Computed values

Crystal, Symmetry, System, Method, Result
Be2PN3, Cmc21, -, r2SCAN meta-GGA, r2SCAN Boltzmann-transport lattice thermal conductivity κ_l along the best-conducting direction at 300 K 137.24 W/m·K
SiBCP, P3m1, "temperature: 300, grain: 20", r2SCAN meta-GGA, "r2SCAN Boltzmann-transport lattice thermal conductivity κ_l along the best-conducting direction at 300 K 412.05 W/m·K; mean κ_lat at 300 K with no phonon–isotope scattering (r2SCAN phonon BTE) 415.77 W/m·K; relative weight of four-phonon processes in the scattering of heat-conducting phonons at 300 K (r2SCAN Boltzmann transport) 1.5 %; Λ_50 at 300 K (phonon BTE, r2SCAN) 780.6 nm; κ_ph,a (300 K, r2SCAN BTE) 412.05 W/m·K; b-axis lattice thermal conductivity at 300 K from the Boltzmann transport equation with r2SCAN 412.05 W/m·K"
BeO, P42/mnm, -, r2SCAN meta-GGA, r2SCAN Boltzmann-transport lattice thermal conductivity κ_l along the best-conducting direction at 300 K 296.65 W/m·K
holmium gallium sulfide Ho3GaS6, Cmc2_1, -, r2SCAN meta-GGA, r2SCAN Boltzmann-transport lattice thermal conductivity κ_l along the best-conducting direction at 300 K 3.70 W/m·K